Simulation summary

rVV10 run on BiRhI₆ (space group C2) finished: cell volume V = 619.3 Å³, number of formula units Z = 2, volume per atom = 38.71 Å³